Within MS2, wurtzite ZnTe [P63mc] is found to have a unit cell volume (Z = 2) of 111.6 Å³ and a volume per atom of 27.90 Å³.
Li4CuGa2SbS8 [P-42m, No. 111] was studied in PBE0, where its unit cell volume (Z = 1) equals 323.0 Å³ and its volume per atom equals 20.19 Å³.
Mo6PtGa [Pm-3, No. 200] was studied in BEEF-vdW, where its unit cell volume equals 124.9 Å³ and its number of formula units Z equals 1.
Within PET-OMat-S (machine-learned potential), Y4Ag2ZnGa [R-3m, No. 166] is found to have a unit cell volume (hexagonal axes, 24 atoms) of 568.8 Å³.
Within r²SCAN, Ba3Au [P63/mcm] is found to have a volume of the unit cell of 436.6 Å³ and a number of atoms in the cell of 8.
Ta2NbWCo2 [Fmm2, No. 42] was studied in r²SCAN, where its unit cell volume (Z = 4) equals 359.3 Å³.
Cu3Ga2 [R-3m, No. 166] was studied in GGA-PBEsol, where its conventional cell volume (hexagonal axes) equals 192.5 Å³ and its number of atoms in the cell equals 15.
Within r²SCAN, Ni5GaB2 [Immm] is found to have a volume of the unit cell (Z = 2) of 159.8 Å³.
Y2ScInAl8N12 [Cm, No. 8] was studied in GGA-PBEsol, where its unit cell volume equals 577.4 Å³ and its number of formula units Z equals 2.
Within GGA-PBEsol, SnZnS2 [P-4m2, No. 115] is found to have a volume of the conventional unit cell (Z = 1) of 100.1 Å³ and a volume per atom of 25.02 Å³.
Within r²SCAN, AuRhS2 [P2/c, No. 13] is found to have a unit cell volume of 148.0 Å³ and a number of formula units Z of 2.
TiAg2Au [P2/m] was studied in r²SCAN, where its volume of the conventional unit cell (Z = 4) equals 274.2 Å³.
CoCuAl6 [P-6m2, No. 187] was studied in LDA, where its unit cell volume (Z = 1) equals 112.3 Å³.
Ta6W [C2/m] was studied in PET-OMAD-S (machine-learned potential), where its unit cell volume equals 243.1 Å³ and its number of atoms in the cell equals 14.
Within r²SCAN, Lu2TiNbGe2 [P-4m2, No. 115] is found to have a unit cell volume (6 atoms) of 119.8 Å³ and a volume per atom of 19.97 Å³.
Within r2SCAN+U, CoSnO3 [R-3] is found to have a volume of the conventional unit cell (hexagonal axes) of 342.9 Å³, a number of formula units Z of 6 and a volume per atom of 11.43 Å³.
Within PET-OMat-S (machine-learned potential), EuGeN2 [P3m1, No. 156] is found to have a cell volume of 65.17 Å³ and a number of formula units Z of 1.
Within AM05, α-Sm is found to have a unit cell volume (hexagonal axes, 9 atoms) of 290.3 Å³ and a volume per atom of 32.26 Å³.
Pt2Mo-type MoNi2 [Immm] was studied in PET-OMat-S (machine-learned potential), where its unit cell volume equals 73.62 Å³ and its number of atoms in the cell equals 6.
Na2PtC6N6 [P-31m] was studied in r²SCAN, where its conventional cell volume equals 251.9 Å³, its number of atoms in the cell equals 15 and its volume per atom equals 16.80 Å³.
Zn6STe5 [P3m1, No. 156] was studied in PET-OMat-S (machine-learned potential), where its unit cell volume equals 335.9 Å³ and its number of formula units Z equals 1.
HoOs2Si2 [I4/mmm, No. 139] was studied in GGA-PBE, where its conventional cell volume (10 atoms) equals 167.5 Å³.
Within r²SCAN, Li2CuNbS4 [P31] is found to have a conventional cell volume of 595.7 Å³, a number of formula units Z of 3 and a volume per atom of 24.82 Å³.
Zr4VMo5Ir2 [Amm2, No. 38] was studied in GGA-PBEsol, where its conventional cell volume equals 411.6 Å³ and its number of formula units Z equals 2.
Within SevenNet-0 (machine-learned potential), KLiB2O4 [I-4, No. 82] is found to have a cell volume of 148.9 Å³ and a number of formula units Z of 2.
Within vdW-DF-cx, FeSi-type PdGa is found to have a conventional cell volume of 117.3 Å³, a number of formula units Z of 4 and a volume per atom of 14.66 Å³.
Within PET-OMat-S (machine-learned potential), Hg3SeTe2 [C2221, No. 20] is found to have a volume of the unit cell of 835.7 Å³ and a number of atoms in the cell of 24.
Cs5AuSOSe [P4mm, No. 99] was studied in SevenNet-0 (machine-learned potential), where its conventional cell volume equals 409.5 Å³, its number of atoms in the cell equals 9 and its volume per atom equals 45.50 Å³.
LiHgP [F-43m, No. 216] was studied in LDA, where its unit cell volume (12 atoms) equals 217.1 Å³.
Within GGA-PBEsol, Ca4PSbO [I4mm, No. 107] is found to have a unit cell volume of 324.5 Å³ and a number of atoms in the cell of 14.
Within r²SCAN, Ca3EuN2H2 [R3m, No. 160] is found to have a volume of the conventional unit cell (hexagonal axes, 24 atoms) of 392.6 Å³.
Within PBE+D3(BJ), CdSnO3 [R32, No. 155] is found to have a unit cell volume (hexagonal axes, 30 atoms) of 399.8 Å³ and a volume per atom of 13.33 Å³.